Computed values

1. tetragonal Ag3AlGe4Sr2 (space group #115): r²SCAN Ag 4d orbital occupancy per atom 9.8, occupied Ag 4d band center relative to the Fermi level -5.35 eV, Al 3p orbital occupancy per atom 2.1, occupied Al 3p band center relative to the Fermi level -4.19 eV, Ge 4s orbital occupancy per atom 1.6, occupied Ge 4s band center relative to the Fermi level -8.40 eV
2. spinel zinc gallate (space group #227), Si-on-Ga substitution, under the most favorable growth conditions for the defect: r2SCAN with HSE06 band edges (remark: further charges may be stable) formation energy at the VBM for charge state +1 -2.88 eV, formation energy at the VBM for charge state 0 1.49 eV
3. paradamite (AsHO5Zn2): r²SCAN highest lattice vibrational frequency 3604 1/cm, frequency of the uppermost LO branch as q → 0 3603 1/cm, mean phonon frequency 521 1/cm, Debye temperature from the mean phonon frequency 999 K, widest gap in the phonon density of states 2611 1/cm, zero-point energy (ZPE) 96.8 meV/atom
4. tetragonal CsF5Pb2 (space group #139), (100)-oriented surface, 7.1 Å slab: PBEsol (remark: doubtful: the cell's symmetry or starting geometry may have kept it from a lower structure) surface ionization energy 4.8 eV
5. Cd2P3I (space group C2/c): r2SCAN shifted to the HSE06 gap calculated absorption threshold measured from the band-gap energy 0.57 eV, energy at which direct absorption first reaches 10 per micrometre 2.60 eV, α_direct at λ = 589 nm 0.00 per μm, ideal solar cell efficiency η (thickness L = 0.5 μm, direct absorption) 11.2 %
6. monoclinic CaO3Rh (space group #11): r²SCAN C46 8.0 GPa
7. monoclinic Cl4KTi (space group #15): r2SCAN+U+rVV10 nearest-neighbour Ti–Cl distance 2.35 Å, nearest-neighbour K–Cl distance 3.04 Å
8. GaAl2N3 (space group Cmc21), (310) surface: r2SCAN+rVV10 surface ionization energy 5.8 eV